Calculations on TiTcO4 in I41md (start: r²SCAN) with spin-polarised G0W0 from r2SCAN (with PBEsol+U's spin-orbit coupling added) yield a CBM exchange splitting Δex (G₀W₀/r²SCAN + SOC) of 0.00 eV and an E(lowest empty d) − E_CBM (G₀W₀/r²SCAN + SOC) of 0.00 eV.